DFT results

Crystal	Space group	Method	Remark	Result
GaLaN2	P3_121, trigonal	G0W0 with the Bethe-Salpeter equation (from r²SCAN)	estimated for the indirect exciton, with the direct one at 3.87 eV	calculated optical gap by G0W0 and the Bethe-Salpeter equation 3.65 eV
AlLa3O6	Cmc2_1, orthorhombic	G0W0 with the Bethe-Salpeter equation (from r²SCAN)	estimated for the indirect exciton, with the direct one at 6.33 eV	calculated optical gap by G0W0 and the Bethe-Salpeter equation 6.18 eV
SnHfO4	P2/c, monoclinic	G0W0 with the Bethe-Salpeter equation (from r²SCAN)	-	calculated optical gap by G0W0 and the Bethe-Salpeter equation 5.28 eV; energy of the lowest direct exciton by G0W0 and the Bethe-Salpeter equation 5.34 eV; calculated binding energy of the exciton that the optical gap counts 0.38 eV